{"compound": "rhombohedral La2GeCl2", "space_group": "R-3m, rhombohedral", "system": "+2.4% biaxial strain parallel to (0001), zero out-of-plane strain", "method": "r2SCAN+D3(BJ)", "hole effective mass (harmonic mean over directions) [m0]": 0.910, "strain energy E_s [meV atom⁻¹]": 10.31, "mean biaxial stress (tension positive) [GPa]": 2.297}
{"compound": "monoclinic Bi2Y6SbSe3", "space_group": "C2/m, monoclinic", "method": "r2SCAN+rVV10", "cell volume per atom [Å3/atom]": 27.0}
{"compound": "trigonal Pu2LiRb3O9", "space_group": "P-3m1, trigonal", "method": "r²SCAN", "energy above the ground-state hull [meV atom⁻¹]": 58, "cohesive energy per atom [eV/atom]": 4.67, "volumetric mass density [g/cc]": 6.43, "ΔE_f with SOC [eV/atom]": -2.354}
{"compound": "Na2AuSb", "space_group": "Cmcm", "system": "interstitial H, in the growth that favours it most", "method": "r2SCAN+rVV10 with HSE06 band edges", "remark": "further charges may be stable", "formation energy for E_F in the middle of the band gap [eV]": 1.51}
{"compound": "monoclinic InSbSe", "space_group": "Pm, monoclinic", "system": "nanosheet, 2 ML", "method": "r2SCAN+D3(BJ)", "theoretical minimum direct band gap [eV]": 1.393}
{"compound": "cubic Ir2Nd", "space_group": "Fd-3m, cubic", "method": "rev-vdW-DF2", "lattice parameter along the a axis [Å]": 7.648, "measured": "a = 7.605 Å (C15 Cu2Mg type)"}
{"compound": "interface between In(101) and NaCl(001) (rock salt structure)", "method": "r2SCAN+rVV10", "remark": "this method failed a lab check: a work of adhesion's change between two substrates", "separation work [J m⁻²]": 0.250, "W_ad (capped at 2γ_metal) [J m⁻²]": 0.254, "wetting angle θ [deg]": 121}
{"compound": "orthorhombic GaCl2", "space_group": "Pnna, orthorhombic", "method": "r2SCAN+rVV10", "vibrational free energy at 50 K [meV atom⁻¹]": 26, "vibrational free energy at 100 K [meV atom⁻¹]": 19, "vibrational free energy at 200 K [meV atom⁻¹]": -8, "vibrational free energy at 298 K [meV atom⁻¹]": -46, "vibrational free energy at 600 K [meV atom⁻¹]": -205, "vibrational free energy at 1000 K [meV atom⁻¹]": -475}
{"compound": "Si(110) with an InN(10-10) overlayer", "method": "HSE06", "remark": "this method missed its lab check", "valence band step from Si to InN [eV]": -1.56, "conduction band step from Si to InN [eV]": -2.01}
{"compound": "F-43m GaSb(110) on R-3m CaCN2(01-12)", "method": "r2SCAN+rVV10 with HSE06 band edges", "valence band step from CaCN2 to GaSb [eV]": 1.50, "conduction band step from CaCN2 to GaSb [eV]": -2.74}
{"compound": "tetragonal ZnCoSrGe2", "space_group": "I-4m2, tetragonal", "method": "r²SCAN", "magnetization M [μB/atom]": 0.00}
{"compound": "Sr3V2O8", "space_group": "R-3m", "system": "neutral V vacancy, V-rich", "method": "r²SCAN", "ΔE_f without atomic relaxation [eV]": 17.27, "change in total magnetic moment [Bohr magnetons]": 1}
{"compound": "monoclinic CrYO4F (110)", "space_group": "C2/m, monoclinic", "system": "terminated by half a plane of O, with half a plane of O and Cr beneath", "method": "r²SCAN", "out-of-plane displacement of outer oxygen atoms (positive away from the slab centre) [Å]": 0.08}
{"compound": "tetragonal CdBeGe2As4", "space_group": "I-4, tetragonal", "method": "r2SCAN with spin–orbit coupling", "remark": "The undoped crystal's own electrons and holes change the coefficient by 10 μV/K or more up to 10¹⁸ per cm³ at 600 K and up to 10¹⁹ at 900 K, and the second set's often at heavier doping and lower temperature too. Those values hang on the gap, and on giving electrons and holes the same relaxation time. r2SCAN usually makes a gap too narrow. HSE06 gives these bands a gap of 0.91 eV", "intrinsic Seebeck coefficient along the a axis at 300 K [uV/K]": -187, "intrinsic Seebeck coefficient along the a axis at 600 K [uV/K]": -167, "intrinsic Seebeck coefficient along the a axis at 900 K [uV/K]": -123, "S_c (undoped, 300 K) [uV/K]": -254, "S_c (undoped, 600 K) [uV/K]": -106, "S_c (undoped, 900 K) [uV/K]": -29}
{"compound": "monoclinic Sc3K3Se2STe3", "space_group": "Cm, monoclinic", "system": "+1.6% strain along the [100] axis, no transverse cell relaxation", "method": "r²SCAN", "strain energy E_s [meV atom⁻¹]": 1.724, "uniaxial tensile stress (negative in compression) [GPa]": 1.187}
{"compound": "monoclinic AuY5", "space_group": "C2/m, monoclinic", "method": "r²SCAN", "avg. Bader charge (Au) [e]": -2.38}
{"compound": "orthorhombic PbTl2Ca7N2", "space_group": "Cmmm, orthorhombic", "method": "r²SCAN", "free-carrier plasma energy without interband screening [eV]": 2.90, "lowest unscreened intraband plasma energy over electric-field directions [eV]": 1.76, "lowest plasmon frequency [eV]": 10.02, "solar absorptance at zero transmittance [%]": 57, "luminous transmittance of a 10 nm thick film [%]": 33, "hyperbolic window width [eV]": 0.57}
{"compound": "C9H24Cl2N2O", "space_group": "P-1", "method": "r2SCAN+rVV10", "K/G": 2.91, "longitudinal wave velocity [km s⁻¹]": 3.93, "sound velocity v_T (shear mode) [km s⁻¹]": 1.91, "Debye-averaged speed of sound [km s⁻¹]": 2.14, "Debye characteristic temperature [K]": 309, "amorphous limit of the lattice thermal conductivity [W m-1 K-1]": 1.0}
{"compound": "Ti3Al4C6", "space_group": "R-3m", "method": "r²SCAN", "remark": "metallic, and in good metals electrons carry most of the heat", "K/G": 1.51, "longitudinal wave velocity [km s⁻¹]": 10.1, "sound velocity v_T (shear mode) [km s⁻¹]": 5.99, "Debye-averaged speed of sound [km s⁻¹]": 6.64, "Debye characteristic temperature [K]": 894, "amorphous limit of the lattice thermal conductivity [W m-1 K-1]": 2.5}
{"compound": "La2Cu4Sn3Ge", "space_group": "P-4m2", "method": "r²SCAN", "avg. Bader charge (La) [e]": 1.52, "avg. Bader charge (Cu) [e]": -0.39, "avg. Bader charge (Sn) [e]": -0.34, "avg. Bader charge (Ge) [e]": -0.48}
{"compound": "tetragonal VTiCrO6", "space_group": "P42nm, tetragonal", "method": "r2SCAN+U", "cell volume per atom [Å3/atom]": 10.0}
{"compound": "orthorhombic Mo2NbTa4", "space_group": "Cmmm, orthorhombic", "method": "PET-OMat-S (machine-learned potential)", "cell volume per atom [Å3/atom]": 18.0}
{"compound": "tetragonal IrO2", "space_group": "I41/amd, tetragonal", "method": "r²SCAN", "volumetric mass density [g/cc]": 9.03, "cohesive energy per atom [eV/atom]": 4.74, "D(E_F) [per eV per atom]": 0.687, "measured": "IrO2 (tetragonal, P42/mnm): density = 11.7 g/cm³ (298 K), cohesive energy = 4.6736 eV per atom (0 K)"}
{"compound": "Li3Y2MnS6", "space_group": "P-1", "method": "HSE06", "theoretical VBM–CBM gap [eV]": 0.96}
{"compound": "monoclinic Sn6Pt5Mg4", "space_group": "Cm, monoclinic", "system": "neutral V_Pt (site 1 of 5), 45-atom host supercell", "method": "HSE03", "mean density of states in a window of roughly ±0.4 eV centred on E_F [states/eV per atom]": 0.341}
{"compound": "C12H14N4NiO6", "space_group": "P-1", "method": "r2SCAN+rVV10", "K/G": 1.95, "longitudinal wave velocity [km s⁻¹]": 4.15, "sound velocity v_T (shear mode) [km s⁻¹]": 2.29, "Debye-averaged speed of sound [km s⁻¹]": 2.55, "Debye characteristic temperature [K]": 364, "amorphous limit of the lattice thermal conductivity [W m-1 K-1]": 1.1}
{"compound": "Heusler FeCo2Ge", "space_group": "Fm-3m", "system": "+2.4% uniaxial strain along [110], other dimensions held", "method": "PBEsol+DMFT", "largest paramagnetic-state d-shell local moment at long times [Bohr magnetons]": 2.589, "largest equal-time local magnetic moment of any d shell [Bohr magnetons]": 2.773}
{"compound": "Rb3Sr2NpS6", "space_group": "C2/m", "method": "r2SCAN+rVV10", "energy above the ground-state hull [meV atom⁻¹]": 12, "cohesive energy per atom [eV/atom]": 4.35, "volumetric mass density [g/cc]": 4.07, "ΔE_f with SOC [eV/atom]": -1.876}
{"compound": "trigonal TaHf2Se4Te2", "space_group": "P3m1, trigonal", "system": "uniaxial strain ε = -1% along [1-100]", "method": "r2SCAN+D3(BJ)", "minimum optical phonon frequency ω_min at the Γ point (imaginary modes negative) [cm⁻¹]": 17.66}
{"compound": "Gd4VO4Se4", "space_group": "C2/m", "method": "r²SCAN", "effective valence band density of states (300 K) [cm^-3]": 3e+20, "energy offset ΔE to the next same-spin valence band [eV]": 0.01, "absolute energy difference between the majority- and minority-spin VBMs [eV]": 0.03}
{"compound": "hexagonal CrBeLa3S7", "space_group": "P63, hexagonal", "method": "r²SCAN", "cell volume per atom [Å3/atom]": 22.4}
{"compound": "monoclinic IrPSe", "space_group": "P21/c, monoclinic", "method": "r²SCAN", "theoretical VBM–CBM gap [eV]": 1.28}